Calculated properties

| formula | space group | functional | enthalpy of formation [eV atom⁻¹] |
|---|---|---|---|
| Y2SnSi2 | P4/mbm | DFT (r2SCAN) | -0.70 |